Calculated properties

compound  space group  method  remark  result
SmLa  R-3m, #166  PBE  another spin order may be lower  net moment per formula unit 6.43 μB
CsOsF6  R-3m, #166  HSE12  other calculations of this phase find no net moment  magnetic moment 3.00 μB per formula unit
Pt4TeSe3  P3m1, #156  vdW-DF3-opt2  -  total spin moment per formula unit 0.00 μB
V4WAl  Cmmm  r2SCAN  -  total spin moment per formula unit 0.00 μB
Ti2FeCu  Fm-3m, #225  r2SCAN  -  total spin moment 0.39 μB/formula unit
FeCoNi2  Pmma, #51  r2SCAN  another spin order may be lower  magnetic moment 5.93 μB/formula unit
spinel MnFe2O4  -  r2SCAN  -  total spin moment per formula unit 5.00 μB
B1 GdN  -  rev-vdW-DF2  -  total magnetic moment per formula unit 7.0 μB
B2 RhMn  -  r2SCAN  other calculations of this phase find no net moment  magnetic moment 4.14 μB/formula unit
honeycomb Li3Co2SbO6  -  PBE  other calculations of this phase find no net moment  magnetic moment 6.0 μB/formula unit
V3Pd25In4  Fm-3m, #225  r2SCAN  the magnetic order is undecided  total spin moment per formula unit 5.99 μB
Sc5As4Te  P63/mmc  r2SCAN+rVV10  -  magnetic moment 0.00 μB/formula unit
Hf6FeSb2  P-62m, #189  r2SCAN  -  net magnetisation per formula unit 0.00 μ_B
TiPTe3  R-3  LDA  -  magnetic moment per formula unit 0.02 μB
Ca5In  C2/m, #12  r2SCAN  -  magnetic moment 0.00 μB/formula unit
Lu2Ni  I4/mcm, #140  r2SCAN  -  magnetic moment per formula unit 0.00 μB